First-principles data

## spinel LiTi₂O₄ (space group Fd3̄m)
BLYP results
unit cell volume (Z = 8): 618.8 Å³

## wolframite-type MgWO₄ (space group P2/c)
PBEsol results
conventional cell volume (Z = 2): 131.4 Å³

## tetragonal O2 Si1 (space group I4̄)
PBE results
volume of the conventional unit cell (24 atoms): 397.8 Å³

## triclinic Ag2 Hg1 S2 Se2 Sn1 (space group P1)
PET-OMAD-S (machine-learned potential) results
unit cell volume: 408.6 Å³
number of formula units Z: 2

## trigonal Al3 N1 P1 Sb1 (space group P3m1)
LDA results
cell volume V: 110.6 Å³
number of formula units Z: 1

## orthorhombic Cu1 Hg1 Sb1 Se2 Te1 (space group Cmc2₁)
r²SCAN+rVV10 results
unit cell volume: 646.3 Å³
number of atoms in the cell: 24

## orthorhombic Cd1 O4 Si1 Zn1 (space group Pmma)
MACE-MPA-0+D3(BJ) (machine-learned potential) results
unit cell volume: 157.0 Å³
number of formula units Z: 2

## cubic Al1 Ir2 Mn3 (space group Fd3̄m)
r²SCAN results
conventional cell volume: 1479 Å³
number of formula units Z: 16

## LaPt2Zn2 (space group P4/mmm)
r²SCAN results
unit cell volume: 97.97 Å³
number of formula units Z: 1
volume per atom: 19.59 Å³

## orthorhombic Mn1 Si4 Ti1 (space group F222)
r²SCAN results
volume of the unit cell: 307.9 Å³
number of formula units Z: 4
volume per atom: 12.83 Å³

## orthorhombic S2 Sb1 Sc1 Te1 (space group Imm2)
PET-OMAD-S (machine-learned potential) results
cell volume (Z = 4): 594.8 Å³

## cubic SrTiO₃ (space group Pm3̄m)
PBEsol results
volume of the conventional unit cell: 59.27 Å³
number of formula units Z: 1
volume per atom: 11.85 Å³

## Nb₂CAs MAX phase
r²SCAN-L results
unit cell volume: 115.7 Å³
number of atoms in the cell: 8

## tetragonal Au6 Gd1 Si2 (space group P4/mmm)
SevenNet-l3i5 (machine-learned potential) results
volume of the conventional unit cell (Z = 1): 168.7 Å³
volume per atom: 18.74 Å³

## CsCl-type CaPd (space group Pm3̄m)
PBEsol results
volume of the unit cell (2 atoms): 41.73 Å³

## tetragonal Hg4 Mg2 Mn1 Te8 Zn1 (space group I4̄2m)
PBEsol results
volume of the conventional unit cell: 1044 Å³
number of formula units Z: 2

## tetragonal Al1 Cu2 Ga1 Se4 (space group I4̄2m)
rMS-RPBEl results
conventional cell volume: 354.5 Å³
number of formula units Z: 2
volume per atom: 22.16 Å³

## orthorhombic Ba1 Li1 Lu1 O3 (space group Cmcm)
r²SCAN results
unit cell volume (Z = 4): 337.7 Å³

## cubic Be1 Ga1 Ir2 (space group Fm3̄m)
PBE results
conventional cell volume: 203.4 Å³
number of formula units Z: 4
volume per atom: 12.71 Å³

## rock-salt SnAs (space group Fm-3m)
MACE-MPA-0 (machine-learned potential) results
unit cell volume: 191.2 Å³
number of atoms in the cell: 8
volume per atom: 23.90 Å³

## trigonal Al1 C2 Nb4 Ru1 (space group P3̄m1)
r²SCAN results
unit-cell volume (Z = 2): 226.7 Å³

## hexagonal Al1 B8 Mg2 Ta1 (space group P6/mmm)
HSE06 results
cell volume: 109.2 Å³
number of atoms in the cell: 12
volume per atom: 9.102 Å³

## monoclinic C1 P2 Rb2 (space group C2/m)
PBEsol results
unit cell volume: 316.3 Å³
number of atoms in the cell: 10
volume per atom: 31.63 Å³

## Li2AgI3 (space group Cmc21)
r²SCAN+rVV10 results
volume of the unit cell (Z = 4): 785.8 Å³

## orthorhombic C2 Mo1 W1 (space group Imm2)
PBEsol results
unit cell volume: 81.78 Å³
number of formula units Z: 2

## BaAl2SnO6 (space group P4/mmm)
MS-PBEl results
unit cell volume (10 atoms): 108.7 Å³

## hexagonal Ba1 C2 (space group P6/mmm)
r²SCAN results
remark: doubtful
volume of the conventional unit cell: 37.29 Å³
number of atoms in the cell: 3

## orthorhombic Al2 Ir2 Ni1 Si1 Ti3 (space group Amm2)
r²SCAN results
conventional cell volume (Z = 2): 259.1 Å³

## rhombohedral Al1 Cd1 S1 Sb1 (space group R3m)
r²SCAN results
cell volume (hexagonal axes, Z = 3): 328.1 Å³

## tetragonal Al1 In1 Sb2 (space group P4̄m2)
PBE results
unit cell volume: 133.2 Å³
number of atoms in the cell: 4

## trigonal S4 Ti1 Zr1 (space group P3̄m1)
optB88-vdW results
unit cell volume: 125.8 Å³
number of formula units Z: 1

## ZrCo3B (space group Pm-3m)
HISS results
unit cell volume: 54.55 Å³
number of atoms in the cell: 5
volume per atom: 10.91 Å³